orthorhombic MgCr2O4 (space group #63) by r2SCAN+U shifted to the HSE06 gap → refractive index n_a at 589 nm 2.17, refractive index for 589 nm light polarised parallel to the b-axis 2.15, n_c(589 nm) 2.15; vs observed: MgCr2O4 (magnesiochromite (spinel), Fd-3m): refractive index 2.035 (at 589 nm); MgCr2O4 (picrochromite, cubic, Fd-3m): refractive index 2 (at 589 nm)
C32H16Cl2N8Sn (space group P-1) by r2SCAN+rVV10 shifted to the HSE06 gap → refractive index at 589 nm at 55° to the c axis 0.00, refractive index at 589 nm for light polarized at 33° to b 0.38, refractive index at 589 nm for light polarized at 32° to a 1.62
monoclinic PtAl2Br4Cl4 (space group #12) by r2SCAN+rVV10 shifted to the HSE06 gap → refractive index at 589 nm at 34° to the c axis 1.72, refractive index for 589 nm light polarised parallel to the b-axis 1.89, refractive index at 589 nm for light polarized at 38° to a 1.98
monoclinic KLiFeBr5 (space group #15) by r2SCAN+U+rVV10 shifted to the HSE06 gap → refractive index at 589 nm for light polarized at 20° to a 1.97, refractive index for 589 nm light polarised parallel to the b-axis 2.02, refractive index at 589 nm at 41° to the c axis 2.12
C6H13NO2 (space group P1) by r2SCAN+rVV10 shifted to the HSE06 gap → refractive index at 589 nm at 30° to the c axis 1.54, refractive index at 589 nm for light polarized at 18° to b 1.59, refractive index at 589 nm for light polarized at 24° to a 1.63
tetragonal Ca4PbPo5 (space group #139) by r2SCAN+rVV10 shifted to the HSE06 gap → refractive index at 589 nm (E ⊥ c) 2.83, n_c(589 nm) 3.34
rhombohedral AcHICl (space group #160) by r2SCAN+rVV10 shifted to the HSE06 gap → refractive index at 589 nm (E ⊥ c) 2.10, n_c(589 nm) 2.05
monoclinic (NO)(SO3Cl) (space group #14) by r2SCAN+rVV10 shifted to the HSE06 gap → refractive index at 589 nm for light polarized at 5° to a 1.84, index of refraction at 589 nm almost perpendicular to the ab-plane 2.00, refractive index for 589 nm light polarised parallel to the b-axis 2.02
CuMnTaO6 (space group P42nm) by r2SCAN+U shifted to the HSE06 gap → refractive index at 589 nm (E ⊥ c) 3.71, n_c(589 nm) 3.42
tetragonal CsRbCl2F8 (space group #82) by r2SCAN shifted to the HSE06 gap → refractive index at 589 nm (E ⊥ c) 1.80, n_c(589 nm) 1.40
Cu3CoF8 (space group P1) by r2SCAN+U shifted to the HSE06 gap → refractive index at 589 nm for light polarized at 10° to b 1.58, refractive index n for 589 nm light polarised nearly normal to the b–c plane 1.66, index of refraction at 589 nm almost perpendicular to the ab-plane 1.82
orthorhombic Rb3ScSb2 (space group #72) by r2SCAN+rVV10 shifted to the HSE06 gap → refractive index n_a at 589 nm 3.09, refractive index for 589 nm light polarised parallel to the b-axis 3.15, n_c(589 nm) 3.27
monoclinic CdZn2F6 (space group #12) by r2SCAN shifted to the HSE06 gap → refractive index at 589 nm for light polarized at 18° to a 1.50, refractive index at 589 nm at 47° to the c axis 1.50, refractive index for 589 nm light polarised parallel to the b-axis 1.51
orthorhombic Cs2Li2HfTe4 (space group #21) by r2SCAN+rVV10 shifted to the HSE06 gap → refractive index n_a at 589 nm 2.41, refractive index for 589 nm light polarised parallel to the b-axis 2.41, n_c(589 nm) 2.39
tetragonal CsKCaF4 (space group #107) by r2SCAN shifted to the HSE06 gap → refractive index at 589 nm (E ⊥ c) 1.45, n_c(589 nm) 1.46
monoclinic Sr2NiPoO6 (space group #12) by r2SCAN+U shifted to the HSE06 gap → refractive index at 589 nm for light polarized at 23° to a 2.51, refractive index at 589 nm for light polarized at 51° to b 2.53, refractive index at 589 nm at 44° to the c axis 2.59